First-principles data

Ni4Zn(110) slab [I4/m], 11.7 Å film | HSE06 hybrid DFT (remark: doubtful: the cells may be in different spin or electronic states, so their differences needn't come from the stated change) | density of states N(E) averaged over approximately EF ± 0.2 eV: 0.276 states/eV per atom | spin polarization ratio near the Fermi energy: -3.45 % | largest atomic spin magnetic moment: 0.976 Bohr magnetons
Y3Pd4Ge4 [Immm] | r2SCAN meta-GGA | absorptive part of the interband relative permittivity at 3 eV: 16 | absorptive part of the interband relative permittivity at 5 eV: 7.1
AlB2-type scandium diboride [P6/mmm], -0.8% biaxial strain in the (0001) plane | HSE06 hybrid DFT | calculated energy band gap: 0.00 eV; vs experiment: unstrained ScB2 (P6/mmm): band gap = 0 eV (a metal, no gap)
NaY(BH4)4 [Cmcm] | r2SCAN meta-GGA (remark: has imaginary modes; without LO-TO splitting) | highest-frequency Γ mode without LO–TO splitting: 2586 1/cm
La2MgAg [P4/mmm] | r2SCAN meta-GGA | La 5d partial density of states at the Fermi level per eV per La atom: 1.52 | La 4f partial density of states at the Fermi level per eV per La atom: 0.11 | Ag 4d partial density of states at the Fermi level per eV per Ag atom: 0.098
ordered MnCoGe0.5Si0.5 [Pmc21] | r2SCAN meta-GGA | mean atomic volume: 12.5 Å³/atom
Hf3Nb3TiC7 [Cm], neutral C vacancy (site 2 of 7), 42-atom cell | DFT (PBEsol) | density of states N(E) averaged over approximately EF ± 0.4 eV: 0.244 states/eV per atom
SrPt3Tl2 [P6/mmm] | PET-MAD-S 1.6 (machine-learned potential) | lowest zone-center optical phonon frequency (negative if imaginary): -46.83 1/cm
BiGaS3 [Ama2] | r2SCAN and r2SCAN+rVV10 | refractive index na (E ∥ a): 2.799 | refractive index for light polarized along the b axis: 2.342 | refractive index for polarisation parallel to the c-axis: 2.684
a-Fe0.55Hf0.17B0.08P0.2 | r2SCAN meta-GGA (remark: a learned potential made the glass) | harmonic cV at 500 K: 0.350 J/g·K | harmonic cV at 600 K: 0.354 J/g·K
Na2Ca2ReO6 [C2/m] | r2SCAN meta-GGA | electron density-of-states effective mass: 6.5 m₀ | effective density of states in the conduction band at room temperature: 4.2e+20 cm⁻³ | energy separation to the next conduction band of the same spin: 0.17 eV | effective mass (holes): 12 m₀ | hole DOS effective mass: 13 m₀ | VB effective density of states at room temperature: 1.2e+21 cm⁻³
YNiCu [Pmma], +1% biaxial strain in the (100) plane | DFT (PBEsol) | mean atomic volume: 17.3 Å³/atom
Y2HfRh2 [P4/mbm] | DFT (PBEsol) | lowest zone-center optical phonon frequency (negative if imaginary): 54.11 1/cm
Y2TeSeF2 [C2/m] | HSE06 hybrid DFT (remark: doubtful: it includes the strain energy of another functional's geometry) | enthalpy of mixing ΔH_mix from the R-3m end members YSeF and YTeF: 10.00 meV per atom
CaMg5As4 [P-3m1], +1% biaxial strain in the (0001) plane | r2SCAN meta-GGA | hole eff. mass (directional harmonic avg.): 0.262 m₀ | E(ε) − E(0): 1.852 meV per atom | avg. in-plane stress (+ = tension): 1.341 GPa
La2YAlTe6 [Cmc21] | HSE06 hybrid DFT | calculated energy band gap: 1.72 eV
PtCu3Al4 [P4/mmm] | HSE06 hybrid DFT | bulk modulus B0: 132 GPa
LaTaN2O [Fmmm], +3% uniaxial strain along [100] | r2SCAN meta-GGA | hole eff. mass (directional harmonic avg.): 2.274 m₀ | E(ε) − E(0): 11.63 meV per atom | σ_uniaxial (tensile > 0): 9.336 GPa
TiRu2Ge [P4/mmm] | GAM (remark: without LO-TO splitting) | highest-frequency Γ mode without LO–TO splitting: 284 1/cm
HgZn2S3, (11-20) film, about 8 Å thick (on the ordered crystal's own axes), with Te for the outermost S | TASK | electron affinity (EA): 3.14 eV
MgTi3C2 [P63/mmc] | r2SCAN meta-GGA | mean atomic volume: 13.7 Å³/atom
Sb2Se2S [Pnma] | a fit to the RPA's screening (on r2SCAN's bands) | inverse range of the dielectric screening: 1.19 Å⁻¹
Mn2Fe3Pb [I41/amd] | r2SCAN meta-GGA | principal plasma energy ratio ħω_p,mid/ħω_p,max: 1 | total solar absorptance of a smooth, flat surface: 39 % | light transmittance τv of a layer of thickness 200 nm under daylight illumination: 0.00 % | Q_LSP (−ε′/ε″) at 555 nm: 0.22 | spectral reflectance at 555 nm: 53 % | reflectance difference between polarizations at 555 nm: 7 points
BaSnGe [Pnma], temperature: 300 | Boltzmann equation in r2SCAN | average lattice thermal conductivity at room temperature (r2SCAN): 0.75 W m⁻¹ K⁻¹ | smallest principal value of the lattice thermal conductivity tensor at room temperature from the Boltzmann transport equation with r²SCAN: 0.62 W m⁻¹ K⁻¹ | κL anisotropy (max/min) at room temperature from the r²SCAN phonon BTE: 1.57 | mean fractional phonon linewidth at room temperature from r²SCAN Boltzmann transport calculations: 2.64 % | fraction of the phonon thermal conductivity carried by interband tunneling at room temperature (r2SCAN BTE): 13.61 %
Dion–Jacobson RbSr2Nb3O10 | r2SCAN with spin–orbit coupling | hole-band spin splitting: 0.00 meV | valence-band spin-splitting coefficient α: 0.00 eV Å | SOC-induced conduction-band spin splitting: 0.00 meV | linear spin-splitting coefficient of the conduction band: 0.00 eV Å
Sr4AlNbO8 [P21/c], N on O's site, site 4e at 0.05 0.71 0.87 | HSE06 hybrid DFT (remark: further charges may be stable) | (+3/+2) triple donor level below the conduction band: 4.36 eV | (+2/+1) double donor level above the valence band: 1.66 eV | (+2/+1) double donor level below the conduction band: 2.95 eV | (+1/−1) transition level above the valence band: 1.80 eV | (+1/−1) transition level below the conduction band: 2.81 eV
rhombohedral arsenic tritelluride, holes | HSE06 with spin–orbit coupling | Seebeck coefficient at 600 K and a carrier concentration of 1e+18 cm⁻³: 118 μV/K | Seebeck coefficient at 600 K and a carrier concentration of 1e+19 cm⁻³: 354 μV/K | Seebeck coefficient at 600 K and a carrier concentration of 1e+20 cm⁻³: 194 μV/K | Seebeck coefficient at 600 K and a carrier concentration of 1e+21 cm⁻³: 84 μV/K
Sr2Ca6Pt [Fm-3m] | r2SCAN meta-GGA | absorptive part of the interband relative permittivity at 0.5 eV: 68 | absorptive part of the interband relative permittivity at 0.75 eV: 37 | absorptive part of the interband relative permittivity at 1 eV: 24 | absorptive part of the interband relative permittivity at 1.25 eV: 16 | absorptive part of the interband relative permittivity at 1.5 eV: 10 | absorptive part of the interband relative permittivity at 2 eV: 6.2
ScInSe3 [Cmc21] | HSE06+D3 | calculated minimum direct energy gap: 1.81 eV | D_calc: 5.43 g/cm³ | energy above the convex hull of competing phases: 56 meV per atom
zinc-blende boron phosphide, -2% biaxial strain in the (110) plane | r2SCAN meta-GGA | D_calc: 3.089 g/cm³ | average nearest-neighbour interatomic distance: 1.929 Å | shortest P nearest-neighbour distance: 1.929 Å | largest P–ligand distance in the first coordination shell: 1.950 Å | strain along the (110) plane normal: 0.507 %; vs experiment: unstrained BP (F-43m): density = 2.971 g/cm³
wurtzite indium(III) antimonide, +2.4% uniaxial strain along [0001], other dimensions held | DFT (PBEsol) | calculated energy band gap: 0.00 eV; vs experiment: unstrained InSb (sphalerite, F-43m): band gap = 0.18 eV (at Γ)
Ce2Ir2Pb [P4/mbm] | r2SCAN meta-GGA | ε′(633 nm): -2.3 | imaginary permittivity ε″ at 633 nm: 33